First-principles data

compound & method & large-polaron mass m_pol (holes) [mₑ] & Fröhlich αe & electron Fröhlich polaron binding energy E_pol [meV] & Fröhlich hole–LO-phonon coupling constant α & Fröhlich polaron binding energy for holes [meV] \\
\hline
rhombohedral cesium germanium tribromide & r2SCAN+rVV10 & 0.163 & 1.59 & 32.3 & 1.22 & 24.6 \\